When a neutral Sc antisite on the Sb site (site 3 of 3) in ScSb3Se6 in P1 (vs. pure elements, 30 atoms/cell) is calculated with rVV10, the ΔE_f is -3.43 eV. We ran r2SCAN+rVV10 with HSE06 band edges on Fm-3m Xe(100) on P63/mmc BaAgP(10-10) and found that its valence band offset ΔE_v (positive if lower in BaAgP) is -4.85 eV and its conduction band offset ΔE_c (positive if lower in BaAgP) is 1.38 eV. When CuY2O4 in Cmce is calculated with spin-polarised G0W0 from HSE06 (with r2SCAN+U's spin-orbit coupling added), the exchange splitting of the conduction band minimum from G0W0 on top of HSE06 including spin-orbit coupling is 0.00 eV, the HSE06+G0W0 band gap with spin-orbit coupling is 3.74 eV and the separation between the CBM and the lowest empty d state in spin-orbit-corrected one-shot GW starting from HSE06 is 0.00 eV. When a-ZrO2 with a crystalline W3TiN4 overlayer is calculated with r2SCAN with HSE06 band edges (remark: a learned potential made the glass; doubtful), the barrier height Φ_Bp is 4.193 eV. When amorphous 60.8HfO2–13.9Nb2O5–12.7La2O3–12.7BaO (mol%) is calculated with r2SCAN+rVV10 (remark: a learned potential made the glass), the material density is 7.11 g/cc. We ran r2SCAN with spin–orbit coupling on holes in Sc2CdS4 in Fd-3m and found that its thermoelectric power (TEP) at 900 K with doping of 1e+18 per cubic centimetre is 727 μV/K, its thermoelectric power (TEP) at 900 K with doping of 1e+19 per cubic centimetre is 531 μV/K, its thermoelectric power (TEP) at 900 K with doping of 1e+20 per cubic centimetre is 334 μV/K and its thermoelectric power (TEP) at 900 K with doping of 1e+21 per cubic centimetre is 151 μV/K. We ran hybrid DFT (HSE06) on ZnCa3 in Pm-3m (lattice parameters set to Ca3Mg values) (remark: doubtful) and found that its avg. Fermi velocity v_F is 4.983 10⁵ m/s. We ran r2SCAN+rVV10 on C11H12Cl2N2OS in P-1 and found that its O-site V_zz is -15.2 ×10²¹ V/m², its (V_xx − V_yy)/V_zz at the O site is 0.14, its abs(C_Q) for O is 9.39 MHz, its O NQR frequency ν_NQR (highest line) is 2.81 MHz, its S-site V_zz is 20.1 ×10²¹ V/m² and its (V_xx − V_yy)/V_zz at the S site is 0.82. When Ga2CuAsTe2 in I-4m2 is calculated with r2SCAN+rVV10, the mean energy of the filled tellurium 5p states measured from the valence band edge is -3.46 eV. When Tb on Ca's site in CaAlTaO5 in C2/c (in the growth that favours it most) is calculated with r2SCAN with HSE06 band edges (remark: further charges may be stable), the formation energy (charge +1, Fermi level at VBM) is -3.82 eV and the formation energy (charge 0, Fermi level at VBM) is 0.99 eV. We ran DFT (r2SCAN) on CuCo3Ti4 in Pmmm and found that its atomic volume is 13.6 Å³ per atom. When Fe3Al2Ge in P-3m1 is calculated with r2SCAN with spin-orbit coupling in second variation, the r2SCAN m_orb at the site with the largest local moment is 0.063 μB. We ran r2SCAN+rVV10 on Ba2BiAlSe5 in Cmc21 and found that its compression modulus is 41 GPa. We ran DFT (r2SCAN) on IrNi2Co in P2/m and found that its d ln M/d ln V is 1.03 and its inverse volume compressibility is 244 GPa. We ran r2SCAN+rVV10 on Mg4CdTe5 in P3m1 and found that its hull distance is 1 meV per atom, its cohesive energy is 3.04 eV/atom, its D_calc is 4.18 g/cc and its ΔE_f with SOC is -0.916 eV/atom. When MgHg3Cl8 in R-3m is calculated with r2SCAN+rVV10, the electron eff. mass (ab plane) is 0.39 mₑ and the m_e* along c is 0.43 mₑ.